First-principles data

According to DFT (r2SCAN), Ni5Zn3 [Cmmm, No. 65] has a saturation magnetisation μ_0M_s of 0.14 T and a spin polarization of the density of states at the Fermi level of -51 %.
At the DFT (PBEsol) level, Pb2HgSnS4 [Pmm2, No. 25] shows a lowest zone-centre optic mode frequency (negative when imaginary) of -36.57 cm^-1.
At the r2SCAN+rVV10 level, BaPrCuTe3 [Cmcm] shows a Cu NQCC (absolute value) of 3.80 MHz and a highest ν_NQR(Cu) of 1.99 MHz.
According to r2SCAN with HSE06 band edges, Cl on O's site in Na3SbO3 [I-43m] has a number of unpaired electrons (q = +1) of 0.00, a number of unpaired electrons (q = 0) of 1 and a number of unpaired electrons (q = -1) of 0.00.
According to HSE06 + SOC, electron carriers in Tl2TeBr6 [P4/mnc, No. 128] has a maximum power factor divided by relaxation time at 300 K with a Seebeck coefficient magnitude of at least 100 μV/K of 6.6 ×10¹⁰ W/(m K² s).
According to r2SCAN with HSE06's shift, amorphous As30Ge26Te44 (remark: a learned potential made the glass; this method failed a lab check: Tauc gap, between like materials) has a calculated Tauc optical gap of 0.566 eV.
At the DFT (r2SCAN) level, BeP2 (beryllium diphosphide) [P2_1/c, No. 14] (evaluated at temperature T = 300 K) shows a frequency below which phonons contribute 50% of κ_L of 92 cm^-1 and a frequency below which phonons contribute 90% of κ_L of 175 cm^-1.
At the DFT (PBEsol) level, CsSbTe2 [R3m, No. 160] (remark: doubtful) shows an average high-frequency dielectric constant of 13.01, an orientation-averaged phonon thermal conductivity at 300 K of 1.214 W m⁻¹ K⁻¹, an in-plane (⊥ c) lattice thermal conductivity at 300 K of 1.308 W m⁻¹ K⁻¹, a κ_L along the c axis at 300 K of 1.026 W m⁻¹ K⁻¹, an average lattice thermal conductivity of the isotopically pure crystal at 300 K of 1.217 W m⁻¹ K⁻¹ and an isotropically averaged refractive index n(λ → ∞) of 3.607.
At the r2SCAN+rVV10 level, the (10-11) surface of Ag3Au3Ge10P12 [R3m] shows a surface energy γ of 0.78 J m-2.
According to DFT (r2SCAN), HfPt3/Si(001) has an areal energy density of the interface of 0.66 J m-2.
According to DFT (PBEsol), zinc-blende BeS [F-43m] (+1.5% biaxial strain in the (001) plane) has a strain energy E_s of 3.026 meV per atom and a ⟨σ_∥⟩ (tension positive) of 2.450 GPa.
At the r2SCAN+rVV10 level, Ca2Cu [Pnma] shows a per-atom electron population of the occupied Cu(3d) states of 9.9 and an occupied Cu 3d band centre relative to E_F of -3.12 eV.
At the r2SCAN with the gap of HSE06, with independent particles level, Ca2GaIrO6 [P2_1/c, No. 14] shows an optical constant k of the film at 365 nm of 0.63 and a film n at 365 nm of 2.72.
According to r2SCAN+rVV10 with HSE06 band edges, the 1L-h-BN/Ti3C2Cl2 interface has an n-SBH of 3.494 eV and a p-SBH of 2.126 eV.
At the r2SCAN+rVV10 level, Se2F [P1, No. 1] shows a hole effective mass along a direction 33° from [111] of 0.31 m0, a hole effective mass along a direction 11° from [1−1−1] of 1.0 m0 and a hole effective mass along a direction 23° from [110] of 3.2 m0.
According to hybrid DFT (HSE06), a vacancy–N defect pair (V(Se)–N(Se)) in zinc-blende ZnSe [F-43m, No. 216] has a complex binding energy for Fermi level at the valence band maximum (energy cost of separating the pair) of 0.87 eV, a complex binding energy for Fermi level in the middle of the gap (energy cost of separating the pair) of 0.87 eV, a complex binding energy for Fermi level at the conduction band minimum (energy cost of separating the pair) of 0.30 eV and a complex binding energy for neutral defects (energy cost of separating the pair) of 1.49 eV.